Computed values

According to r²SCAN, Co2Cu2NiAg (Amm2) has a density of states within about 0.2 eV of the Fermi level of 0.627 states/eV per atom, a spin polarisation near the Fermi level of -57.13 % and a largest spin moment on one atom of 1.933 μB. At the r²SCAN level, Pt3Rh2Ni4 (No. 12) shows a site moments (Rh) of 0.78 μB. At the r²SCAN level, a Hf(10-11) slab (No. 191) (Hf termination above Hf and Hf) shows a tensile surface stress averaged over directions of 2.3 N/m. According to r²SCAN, Hf2ZrB6 (P6/mmm) has a resistivity times mean free path along worst axis of 23.6 ×10⁻¹⁶ Ω m². At the r²SCAN level, Al2Se3O9 (No. 176) (temperature: 600 K) shows a lattice thermal conductivity of 2.9 W/(m K), an isotopically pure lattice thermal conductivity of 2.9 W/(m K), a lattice thermal conductivity in 100 nm grains of 2.3 W/(m K), a lattice thermal diffusivity of 1.0 mm²/s, an isochoric heat capacity of 2.82 MJ/(m³ K) and a heat capacity weighted anharmonic linewidth percent of frequency of 4.6. At the r2SCAN+rVV10 level, AlCuMo2 (No. 123) (with the lattice vectors of Ti2CuAl) shows a density of states within about 0.2 eV of the Fermi level of 0.488 states/eV per atom and a mean Fermi velocity of 5.234 10⁵ m/s. According to SevenNet-0 (machine-learned potential), Al3PAsSb (No. 8) has an elastic Debye temperature of 321.5 K. At the r2SCAN with HSE06 band edges level, Mo(i) in MoLa2O6 (No. 142) shows a zero phonon line (electron capture at charge +6) of 2.16 eV, a relaxation energy (electron capture at charge +6) of 0.67 eV, a mean phonon energy (electron capture at charge +6) of 59 meV, a lower bound on the Huang Rhys factor (electron capture at charge +6) of 11.2, a classical barrier to nonradiative capture (electron capture at charge +6) of 0.83 eV and an emission peak if radiative (electron capture at charge +6) of 1.49 eV.